Computed values

Formula, Space group, Method, Remark, Result
K2(OH)Br, No. 11, r2SCAN+rVV10, -, magnetic moment 0.00 μB per formula unit
CsCdAsS3, Ama2, r2SCAN meta-GGA, -, net magnetisation per formula unit 0.00 Bohr magnetons
LiMgVO4, No. 63, r2SCAN+rVV10, -, magnetic moment 0.00 μB/formula unit
ThFeNi2Pt2, Cm, r2SCAN meta-GGA, -, total magnetic moment 4.0 μB per formula unit
YNiAl2, No. 63, r2SCAN meta-GGA, -, magnetic moment 0.00 μB/formula unit
Ni2In3, P-3m1, DFT (PBE), -, total magnetic moment per formula unit 0.00 μB
CsAg2PS4, C2, r2SCAN+rVV10, -, total magnetic moment 0.00 μB/formula unit
γ-GaSe, No. 160, r2SCAN+rVV10, -, total magnetic moment 0.00 μB per formula unit
Cs3VTe3Se, No. 62, r2SCAN+rVV10, -, total magnetic moment 0.00 μB per formula unit
Co6Pt18BP3, No. 47, r2SCAN meta-GGA, -, magnetic moment per formula unit 16.84 μB
NbNi14Cu, No. 123, r2SCAN meta-GGA, -, magnetic moment 7.22 μB/formula unit
TiFe5B2, No. 71, r2SCAN meta-GGA, doubtful; another spin order may be lower, magnetic moment per formula unit 10.78 μB
Sr2AgSc2Ge2VO12, I41/acd, DFT (PBEsol), -, total spin moment 0.00 μB/formula unit
LiSc3S4, Cmmm, r2SCAN meta-GGA, -, net magnetic moment 0.00 μB per formula unit
KLiZnO2, No. 119, r2SCAN meta-GGA, -, total magnetization 0.00 μB per formula unit
ScSbO4, No. 88, r2SCAN meta-GGA, -, net magnetic moment 0.00 μB per formula unit
TaCl3, C2/m, BEEF-vdW, -, total magnetization 0.00 μB per formula unit
La4FeSb2S10, No. 57, HSEsol, in its own antiferromagnetic order, magnetic moment 0.00 μB/formula unit
FePdF4, No. 65, r2SCAN+U, -, net magnetisation per formula unit 2.00 Bohr magnetons
Cd9Zn2InPTe11, P3m1, HSEsol, -, total magnetic moment 0.00 μB/formula unit
LiPa2TaO8, No. 20, r2SCAN meta-GGA, -, net magnetic moment 0.00 μB per formula unit
CaMgSn, No. 216, r2SCAN meta-GGA, -, net moment per formula unit 0.00 μB
SrMgCoF6, No. 163, r2SCAN+U, -, net magnetic moment 3.00 μB per formula unit
BeMn2S2Se, P3m1, DFT (PBE), not the ground state, total magnetic moment per formula unit 9.78 μB
Fe6Pd7In13, No. 148, DFT (PBE), another spin order may be lower, net magnetic moment 13.44 μB per formula unit
Ba5Te3F4, No. 123, r2SCAN+rVV10, -, total spin moment 0.00 μB per formula unit
Pb7CuSn24Te32, No. 160, r2SCAN meta-GGA, -, net magnetisation per formula unit 0.00 Bohr magnetons
CsK3NiO4, No. 8, HSE06 hybrid DFT, another spin order may be lower, magnetic moment 2.00 μB/formula unit
VZn8, I4/mmm, AM05, other calculations of this phase find no net moment, total magnetization 1.19 μB per formula unit
PrNi5, No. 191, PBE+D3, 4f moments left out, net magnetic moment 1.45 μB per formula unit
FeTa2O6, No. 70, DFT (PBE), -, net magnetic moment 4.00 μB/formula unit
Ga2Sn2S5, No. 33, r2SCAN meta-GGA, -, net magnetic moment 0.00 μB/formula unit